According to r2SCAN, zinc metavanadate in #12 has a volume of the unit cell (Z = 8) of 860.4 Å³ and a volume per atom of 11.95 Å³.

According to PBEsol, AgSi₄ in #69 has a volume of the unit cell (Z = 4) of 346.3 Å³ and a volume per atom of 17.32 Å³.

At the PBE level, B2 NiAl in Pm-3m shows a volume of the unit cell of 24.22 Å³ and a number of formula units Z of 1.

At the PET-OMat-S (machine-learned potential) level, Ti₃Fe₂Ni in #123 shows a volume of the unit cell (Z = 1) of 78.79 Å³.

At the PBE+U level, layered LiCoO2 in R-3m shows a volume of the unit cell (hexagonal axes) of 99.04 Å³ and a number of formula units Z of 3.

According to HSE06, HfPd₃ in #221 has a volume of the unit cell (Z = 1) of 63.15 Å³.

According to HSE06, Mn₃MoN₄ in #31 has a volume of the unit cell (Z = 2) of 206.7 Å³ and a volume per atom of 12.92 Å³.

At the PBE level, BaPbHf₂O₆ in #121 shows a volume of the unit cell of 289.2 Å³ and a number of atoms in the cell of 20.

According to SevenNet-0 (machine-learned potential), LuMn₂Ge₂ in #69 has a volume of the unit cell (20 atoms) of 328.5 Å³.

According to HSE06, LaScSe₃ in #62 has a volume of the unit cell (Z = 4) of 516.2 Å³ and a volume per atom of 25.81 Å³.

According to LDA, CoPd₂Zn in #99 has a volume of the unit cell (4 atoms) of 50.87 Å³.

According to optB88-vdW, Hg₂Zn in #164 (remark: doubtful: it relaxed to a cell whose proportions differ from the given one's by over 8%) has a volume of the unit cell of 71.69 Å³ and a number of formula units Z of 1.

According to PBEsol, Pb₂SSe in #129 has a volume of the unit cell (8 atoms) of 215.6 Å³ and a volume per atom of 26.95 Å³.

At the HSE06 level, titanite-type CaSi₂O₅ shows a volume of the unit cell (32 atoms) of 321.6 Å³.

At the PBEsol level, SnC₇ in #215 shows a volume of the unit cell (Z = 1) of 63.70 Å³.

According to HSE06, In₂HfO₅ in #62 has a volume of the unit cell (Z = 4) of 409.0 Å³.

At the PET-MAD-S 1.6+D3(BJ) (machine-learned potential) level, HfPtSi in #216 shows a volume of the unit cell of 220.5 Å³ and a number of atoms in the cell of 12.

At the r2SCAN level, MgHfF₆ in #225 shows a volume of the unit cell of 495.1 Å³, a number of formula units Z of 4 and a volume per atom of 15.47 Å³.

According to HSE06, Ti₅Mo₂ in #139 has a volume of the unit cell (Z = 2) of 233.6 Å³.

At the r2SCAN level, HfNb₃Ru₂ in #123 shows a volume of the unit cell (6 atoms) of 103.0 Å³ and a volume per atom of 17.17 Å³.

According to r2SCAN, Au₂AgSn in #38 has a volume of the unit cell of 305.4 Å³ and a number of atoms in the cell of 16.

According to revTPSS, HfZrB₄ in #191 has a volume of the unit cell (6 atoms) of 59.64 Å³ and a volume per atom of 9.940 Å³.

At the MACE-MPA-0 (machine-learned potential) level, YTaNi₂Sn₂ in #160 shows a volume of the unit cell (hexagonal axes, Z = 3) of 353.1 Å³ and a volume per atom of 19.62 Å³.

According to rMS-RPBEl, CsCl-type YAs in Pm-3m has a volume of the unit cell of 46.02 Å³ and a number of atoms in the cell of 2.

At the r2SCAN level, antifluorite rubidium selenide shows a volume of the unit cell (12 atoms) of 521.4 Å³.

At the r2SCAN level, UMgPt₂ in #225 shows a volume of the unit cell of 309.3 Å³ and a number of formula units Z of 4.

According to WC, CdGa₄Sb₄S in #160 has a volume of the unit cell (hexagonal axes, Z = 3) of 850.2 Å³.

At the PBE level, SiGe in #156 shows a volume of the unit cell of 175.5 Å³, a number of formula units Z of 4 and a volume per atom of 21.93 Å³.

According to r2SCAN+rVV10, C₂₂H₁₂F₈N₆NiO₂ in #2 has a volume of the unit cell of 492.7 Å³ and a number of atoms in the cell of 51.

At the r2SCAN level, Sr₂TaO₄ in #139 shows a volume of the unit cell (14 atoms) of 203.8 Å³.

At the HSE06 level, BeZn2TeSe2 in Cm shows a volume of the unit cell (24 atoms) of 549.6 Å³ and a volume per atom of 22.90 Å³.

According to PBE, Hf₂ZrTiO₈ in #21 has a volume of the unit cell of 325.7 Å³ and a number of atoms in the cell of 24.